Computed values

1. Cs5I4Br [#38]: r2SCAN+rVV10 unit cell volume 932.4 Å³, number of formula units Z 2, volume per atom 46.62 Å³
2. La2Zn2AlGa [Cm]: N12 volume of the conventional unit cell 265.0 Å³, number of formula units Z 2
3. barium zirconium titanium oxide BaZrTi2O7 [#74]: rigid-ion Morse (force field) cell volume V (44 atoms) 555.8 Å³, volume per atom 12.63 Å³
4. Al3P2As [#156]: r2SCAN+D3(BJ)-ATM cell volume V (6 atoms) 126.5 Å³
5. chalcopyrite CuGaTe2: HSE06 unit cell volume 442.3 Å³, number of atoms in the cell 16
6. rutile-type IrO2: PBEsol unit cell volume (Z = 2) 63.65 Å³
7. GdAg7GaV7F48 [#8]: r²SCAN unit cell volume 1901 Å³, number of atoms in the cell 128
8. KBrCl2 [#166]: PBEsol unit cell volume (hexagonal axes) 337.2 Å³, number of formula units Z 3
9. Ca2SrPBi [P4/mmm]: PBE unit cell volume 163.2 Å³, number of atoms in the cell 5, volume per atom 32.64 Å³
10. Hf-Mo compound Hf3Mo [#71]: HSE06 unit cell volume (Z = 2) 165.0 Å³
11. BaAuSF [P4/nmm]: r2SCAN+rVV10 conventional cell volume (Z = 2) 163.6 Å³, volume per atom 20.45 Å³
12. Ti4AuAsO2 [P-6m2]: r²SCAN volume of the unit cell (8 atoms) 106.0 Å³
13. barium indium telluride BaIn4Te7 [#7]: r2SCAN+rVV10 unit-cell volume 902.9 Å³, number of atoms in the cell 24
14. TaSiGe2 [#156]: PBEsol volume of the unit cell 179.4 Å³, number of formula units Z 2
15. hafnium palladium aluminum chloride Hf2Pd3AlCl2 [#119]: PBE+D3(BJ) volume of the conventional unit cell (Z = 2) 316.6 Å³
16. chalcopyrite CuBS2: PET-MAD-S 1.6 (machine-learned potential) conventional cell volume (Z = 4) 225.6 Å³
17. lanthanum copper telluride LaCuTe2 [#113]: r²SCAN unit cell volume (Z = 2) 259.8 Å³
18. Ta-Os compound Ta3Os [#223]: r²SCAN unit cell volume (Z = 2) 135.8 Å³, volume per atom 16.97 Å³
19. L21 Ni2MnGa: r2SCAN+D3 cell volume (16 atoms) 189.0 Å³
20. lithium rhodium silicide LiRhSi [#194]: r²SCAN unit cell volume 76.80 Å³, number of formula units Z 2, volume per atom 12.80 Å³
21. C11H14AuCl4NOS [#2]: r2SCAN+rVV10 unit cell volume 770.2 Å³, number of atoms in the cell 66
22. hafnium niobium carbide HfNbC2 [#166]: PBEsol unit cell volume (hexagonal axes, Z = 3) 138.8 Å³
23. SrLaPd2 [P4/mmm]: WC volume of the conventional unit cell (4 atoms) 97.15 Å³, volume per atom 24.29 Å³
24. AgInSiSe4 [#82]: HSE06 conventional cell volume 367.6 Å³, number of atoms in the cell 14, volume per atom 26.26 Å³